First-principles data

r2SCAN+SOC run on InGa3N4 (P3m1), free holes (remark: The undoped crystal's own electrons and holes change the coefficient by 10 μV/K or more up to 10¹⁸ per cm³ at 900 K, and the second set's often at heavier doping and lower temperature too. Those values hang on the gap, and on giving electrons and holes the same relaxation time. r2SCAN usually makes a gap too narrow. HSE06 gives these bands a gap of 1.85 eV) finished: Seebeck coefficient at 300 K (doping 1e+18 per cm³) = 633 μV/K, Seebeck coefficient at 300 K (doping 1e+19 per cm³) = 435 μV/K, Seebeck coefficient at 300 K (doping 1e+20 per cm³) = 237 μV/K, Seebeck coefficient at 300 K (doping 1e+21 per cm³) = 55 μV/K